Simulation summary

r2SCAN+rVV10 gives La4GeSe3 in I4/mmm a band center ε_4p − EF of occupied Ge states of -1.64 eV, a 4p orbital population per Se atom (occupied states) of 4.5 and a band center ε_4p − EF of occupied Se states of -4.24 eV.
HSE gives the (110) WCr3 surface in Fm-3m (4.1 Å thick) an E_vac − EF of 4.76 eV.